{"formula": "Hg3Zn4S7", "sg": "I-4m2", "xc": "Stillinger-Weber (force field)", "unit cell volume [Å³]": 614.4, "number of atoms in the cell": 28, "volume per atom [Å³]": 21.94}
{"formula": "GePb2SiC3Sn", "sg": "Pmm2", "xc": "PBEsol", "cell volume [Å³]": 144.6, "number of formula units Z": 1}
{"formula": "Co2 Ni3", "sg": "No. 71", "xc": "PBEsol", "volume of the unit cell (Z = 2) [Å³]": 103.7, "volume per atom [Å³]": 10.37}
{"formula": "Hf1 Zn4 Zr1", "sg": "No. 216", "xc": "r²SCAN", "volume of the conventional unit cell (24 atoms) [Å³]": 390.9}
{"formula": "YCoSi2", "sg": "Cmcm", "xc": "r²SCAN", "unit cell volume [Å³]": 257.6, "number of atoms in the cell": 16, "volume per atom [Å³]": 16.10}
{"formula": "orthorhombic dimolybdenum carbide", "xc": "r2SCANh", "cell volume (12 atoms) [Å³]": 147.4}
{"formula": "Al2 In1 La3", "sg": "No. 164", "xc": "r²SCAN", "volume of the unit cell [Å³]": 346.6, "number of atoms in the cell": 12}
{"formula": "Ag1 S1 Te1 Y1", "sg": "No. 4", "xc": "r²SCAN", "cell volume V [Å³]": 205.8, "number of formula units Z": 2}
{"formula": "In1 Mg1 Zr6", "sg": "No. 123", "xc": "r²SCAN", "volume of the conventional unit cell [Å³]": 179.0, "number of atoms in the cell": 8}
{"formula": "Zn2Si2P2SbAs", "sg": "P1", "xc": "r²SCAN", "conventional cell volume [Å³]": 171.6, "number of atoms in the cell": 8}
{"formula": "CaC2-type barium acetylide", "xc": "BEEF-vdW", "unit cell volume [Å³]": 141.9, "number of atoms in the cell": 6}
{"formula": "Fr1 Nb3 O10 Sr2", "sg": "No. 123", "xc": "r²SCAN", "cell volume [Å³]": 242.1, "number of formula units Z": 1}
{"formula": "monoclinic barium carbonate", "xc": "r²SCAN", "cell volume V (Z = 2) [Å³]": 156.9}
{"formula": "B1 Cd1 Cl2 O3 Rb1 Zn1", "sg": "No. 146", "xc": "MACE-MPA-0 (machine-learned potential)", "unit cell volume (hexagonal axes) [Å³]": 649.3, "number of atoms in the cell": 27}
{"formula": "Mo1 Ni3", "sg": "No. 59", "xc": "PBE", "unit cell volume (Z = 2) [Å³]": 95.12}
{"formula": "FrVMo2O8", "sg": "P-3m1", "xc": "r2SCAN+U", "volume of the unit cell [Å³]": 235.4, "number of formula units Z": 1}
{"formula": "Ge2 Mo1 Ru1 Si2", "sg": "No. 38", "xc": "MACE-MPA-0 (machine-learned potential)", "conventional cell volume (12 atoms) [Å³]": 168.3}
{"formula": "Ga1 Ge2 Ti2", "sg": "No. 127", "xc": "r²SCAN", "conventional cell volume [Å³]": 161.2, "number of formula units Z": 2}
{"formula": "rutile manganese difluoride", "sg": "No. 136", "xc": "RPBE", "unit cell volume (6 atoms) [Å³]": 85.08}
{"formula": "Zr4Pd4In2BiSb", "sg": "I-4", "xc": "PET-OMAD-S (machine-learned potential)", "unit cell volume (24 atoms) [Å³]": 509.0, "volume per atom [Å³]": 21.21}
{"formula": "Ba4 Nb4 O24 Pb3 Ti4", "sg": "No. 164", "xc": "r²SCAN", "conventional cell volume [Å³]": 528.1, "number of formula units Z": 1, "volume per atom [Å³]": 13.54}
{"formula": "Co1 Hf1 Ta1", "sg": "No. 70", "xc": "PBE", "conventional cell volume (Z = 16) [Å³]": 796.8}
{"formula": "Cu1 Pd1", "sg": "No. 156", "xc": "HSE06", "cell volume V (4 atoms) [Å³]": 54.55}
{"formula": "Al7 Co1 Mo1 Ta2", "sg": "No. 8", "xc": "vdW-DF2", "unit cell volume (22 atoms) [Å³]": 350.7}